Ta2Si3C4Ge [I-4m2] was studied in TM, where its unit cell volume equals 268.6 Å³ and its number of formula units Z equals 2.

Pb2MgSe3 [P-3m1] was studied in LDA, where its unit cell volume equals 149.3 Å³, its number of atoms in the cell equals 6 and its volume per atom equals 24.88 Å³.

Within SCAN, MgZrNi2 [Fm-3m] is found to have a unit cell volume (Z = 4) of 235.6 Å³ and a volume per atom of 14.73 Å³.

Within SevenNet-l3i5+D3(BJ) (machine-learned potential), Cu2SnCl6 [R3] is found to have a unit cell volume (hexagonal axes) of 629.7 Å³ and a number of atoms in the cell of 27.

Within PBEsol, Sr2AlGeAs [P21/m] is found to have a unit cell volume of 286.8 Å³, a number of formula units Z of 2 and a volume per atom of 28.68 Å³.

Al3InSb4 [P-43m] was studied in PET-OMat-S (machine-learned potential), where its unit cell volume equals 253.5 Å³ and its number of atoms in the cell equals 8.

Sc2TiPt3 [P4/mmm] was studied in revTPSS, where its unit cell volume (Z = 1) equals 101.2 Å³ and its volume per atom equals 16.87 Å³.

B20 PdAl was studied in SevenNet-l3i5 (machine-learned potential), where its unit cell volume equals 118.2 Å³ and its number of formula units Z equals 4.

Within optB88-vdW, HfCl4 [P2/c] is found to have a unit cell volume (Z = 2) of 258.3 Å³ and a volume per atom of 25.83 Å³.

Within PBE, Ba2FeTiO6 [I4/mmm] is found to have a unit cell volume of 261.2 Å³, a number of formula units Z of 2 and a volume per atom of 13.06 Å³.

Within PBEsol, TiCuAl [Imma] is found to have a unit cell volume of 170.4 Å³ and a number of atoms in the cell of 12.

CdP4 [P21/c] was studied in r2SCAN+rVV10, where its unit cell volume equals 204.0 Å³, its number of atoms in the cell equals 10 and its volume per atom equals 20.40 Å³.